{"compound": "CaMg2Rh", "space_group": "Pnma, #62", "system": "(011) face, CaMg-terminated, with Rh beneath", "method": "r2SCAN meta-GGA", "workfunction [eV]": 2.82}